## La2CoCu2 (space group C2/m)
r2SCAN results
bulk modulus: 56 GPa